cobalt technetium fluoride (CoTcF6) (R-3, rhombohedral)
functional: HSE
calculated band gap: 3.77 eV